Computed values

At the r²SCAN level, GaIn₃Au₂ (P4̄m2) shows a vF (rms) of 12.37 10⁵ m/s, a plasma frequency along the a axis of 7.24 eV, a ħω_p,b of 7.24 eV and a Drude plasma frequency for E ∥ c of 7.19 eV.
At the r²SCAN+rVV10 level, Ga₂AgTe₄ (P4̄2m) shows an occupied Te 5s band center relative to the Fermi level of -11.09 eV, a Te 5p electron count per atom (filled states) of 4.3 and an occupied Te 5p band center relative to the Fermi level of -2.55 eV.
According to r²SCAN+rVV10, U₂MnK₂Se₆ (C2/m) has a N(EF) of 0.23 per eV per atom.
At the PBEsol level, a (110) film of Pd₂NbZr₃ (about 10 Å thick ({110} on the underlying cubic axes), with Pt for the outermost Pd) shows a density of states within about 0.2 eV of the Fermi energy of 1.253 states/eV per atom.
At the r²SCAN level, HgCa₂O₂Cl₂ (C2/m) shows a m*_DOS (electrons) of 0.68 m0, a 300 K effective density of conduction-band states NC of 1.4e+19 cm⁻³, a splitting between the lowest and second-lowest conduction bands of 2.64 eV, a mh of 3.1 m0, a DOS effective mass m*_DOS (holes) of 6.0 m0 and a 300 K effective density of valence-band states NV of 3.7e+20 cm⁻³.
At the r²SCAN+U level, Cr₂Mn₃Ge₃O₁₂ garnet shows a site-resolved magnetic moment (Mn) of 4.41 μB, a site-resolved magnetic moment (Cr) of 2.46 μB and a site-resolved magnetic moment (O) of 0.04 μB.
At the r²SCAN level, CuCdAsO₅H (Pnma) shows a total magnetic moment per atom of 0.0 μB/atom.
At the r²SCAN level, MnCa₂As₂ (Cmc2₁) shows a centroid of the Ca-projected phonon DOS of 171 cm-1, a centroid of the Mn-projected phonon DOS of 164 cm-1 and a centroid of the As-projected phonon DOS of 144 cm-1.